Simulation summary

Cs2Zn3PuF12 (space group C2/m) was studied in r²SCAN+U, where its electric field gradient Vzz at Cs equals -0.42 ×10²¹ V/m², its EFG asymmetry parameter η at the Cs site equals 0.93, its magnitude of the Cs quadrupole coupling constant equals 0.035 MHz and its highest Cs NQR frequency equals 0.007 MHz.
Within r2SCAN meta-GGA, CuAu2F8 (010) (space group P21/c, #14) (F termination above Au) is found to have an atom-projected moment m of the Cu atoms closest to the surface of 0.76 Bohr magnetons.
Cu4LiI5 (space group R-3m, #166) was studied in DFT (PBEsol), where its min. optical phonon freq. at Γ (imag. as negative) equals -50.75 cm-1.
Within r2SCAN meta-GGA, Rh3B (space group Cmcm, #63) is found to have an imaginary part of the interband dielectric function at 3 eV of 14 and an imaginary part of the interband dielectric function at 5 eV of 7.5.
Ge3Si2C (space group P3m1) (-0.5% biaxial strain in the (10-10) plane) was studied in GFN1-xTB (tight binding), where its min. optical phonon freq. at Γ (imag. as negative) equals 55.28 cm-1.
CsIF (space group I4/mmm, #139) was studied in HSE12, where its theoretical band gap equals 3.37 eV.
potassium neodymium tungstate (space group C2/m, #12) was studied in r2SCAN meta-GGA, where its electric field gradient Vzz at K equals -1.93 ×10²¹ V/m², its EFG asymmetry parameter η at the K site equals 0.58, its magnitude of the K quadrupole coupling constant equals 2.81 MHz and its highest K NQR frequency equals 1.48 MHz.
Within r2SCAN meta-GGA, CaGdPt4 (space group F-43m) (remark: the magnetic order is undecided) is found to have a largest atom-resolved magnetic moment of 7.09 Bohr magnetons, a volume magnetization μ0M of 0.75 T, a magnitude of the spin polarization at the Fermi level of 17 % and an energetic preference for ferromagnetism over the lowest-lying alternative ordering of 0.0 meV per magnetic atom.
HfZr2Ni3PdAs4 (space group Pm) was studied in r2SCAN meta-GGA, where its average partial charge on hafnium by Bader partitioning equals 1.65 e, its average partial charge on zirconium by Bader partitioning equals 1.65 e, its average partial charge on nickel by Bader partitioning equals -0.19 e, its average partial charge on palladium by Bader partitioning equals -0.60 e and its average partial charge on arsenic by Bader partitioning equals -0.94 e.
Within r²SCAN+rVV10, Sb3Te (space group R-3m) is found to have a real relative permittivity (n² − k²) at 633 nm of -37 and an imaginary part of the dielectric constant at a wavelength of 633 nm of 11.
gadolinium iodate (space group P21/c, #14) was studied in r2SCAN meta-GGA, where its energy above hull (E_hull) equals 5 meV atom⁻¹, its atomization energy per atom equals 3.60 eV/atom, its mass density equals 5.56 g cm⁻³ and its E_form (SOC) equals -1.020 eV/atom. Experiment gives it a density of 5.7 g/cm³ (single crystal). Experiment gives Gd(IO3)3 (phase not stated) a formation enthalpy of -327 kcal/mol, or -1.09 eV/atom (298 K).
Cu2PdAsSe4 (space group I-4) was studied in r2SCAN meta-GGA, where its reflectance trough wavelength equals 670 nm and its reflectance at the local minimum of the reflection spectrum equals 29 %.
Within r²SCAN with HSE06 band edges, an Au contact to BP(001) (remark: this method failed a lab check: a barrier's change between two contacts on one III–V crystal; this method failed a lab check: a barrier's change between two nitrides or other such compounds on Si or Ge) is found to have an electron Schottky barrier of 1.03 eV and a hole Schottky barrier of 0.919 eV. When Au on BP is measured, the Schottky barrier for holes is 0.87 eV (300 K).
Ti6Ga2C (space group P4/mmm, #123) was studied in PET-MAD-S 1.6 (machine-learned potential), where its mean atomic volume equals 15.1 A^3/atom.
Within HSE06 hybrid DFT, Rb2NbF6 (space group P-3m1, #164) is found to have a maximum absolute local magnetic moment on Nb (atomic-sphere integration) of 0.49 Bohr magnetons.
an ErGa2 contact to 6H-SiC(000-1) was studied in r²SCAN with HSE06 band edges (remark: this method failed its lab check; 4f levels left out), where its electron Schottky barrier equals 1.74 eV and its hole Schottky barrier equals 1.17 eV.
Ba2Ir5B4 (space group Fmmm, #69) was studied in r2SCAN meta-GGA, where its average Bader volume of Ba equals 21.1 Å3, its average Bader volume of Ir equals 18.4 Å3 and its average Bader volume of B equals 8.2 Å3.
Y2ScZrO (space group P4/mmm, #123) was studied in r2SCAN meta-GGA, where its yttrium 4d density of states at the Fermi energy per eV per yttrium atom equals 0.85, its scandium 3d density of states at the Fermi energy per eV per scandium atom equals 0.90, its zirconium 4d density of states at the Fermi energy per eV per zirconium atom equals 1.50 and its oxygen 2p density of states at the Fermi energy per eV per oxygen atom equals 0.019.
Within HSE06+SOC, n-type conduction in BiTe2 (space group C2/m, #12) is found to have a maximum power factor per unit relaxation time (PF/τ) at 300 K of 5.7 ×10¹⁰ W/(m K² s), a maximum power factor per unit relaxation time (PF/τ) at 600 K of 17 ×10¹⁰ W/(m K² s) and a maximum power factor per unit relaxation time (PF/τ) at 900 K of 27 ×10¹⁰ W/(m K² s).
Within r2SCAN meta-GGA, AgSc(SeO4)2 (space group C2/m, #12) is found to have an average Bader volume of Ag of 19.9 Å3, an average Bader volume of Sc of 8.4 Å3, an average Bader volume of Se of 8.4 Å3 and an average Bader volume of O of 16.0 Å3.
In4SnSe4 (space group Pa-3, #205) was studied in DFT (PBEsol), where its electron band mass equals 0.11 m₀.
TiTaZn2 (space group P4/mmm, #123) was studied in r2SCAN meta-GGA, where its average Bader volume of Ti equals 12.1 Å3, its average Bader volume of Ta equals 16.6 Å3 and its average Bader volume of Zn equals 16.7 Å3.
Within r2SCAN meta-GGA, InAlGaP2Sb (space group Cm, #8) is found to have a theoretical band gap of 0.00 eV.
Within r2SCAN meta-GGA, ScZr3 (space group P-6m2, #187) (keeping the YZr3 lattice) is found to have an in-plane ρλ product of 17.50 10⁻¹⁶ Ω m² and a ρ0λ along c of 30.83 10⁻¹⁶ Ω m².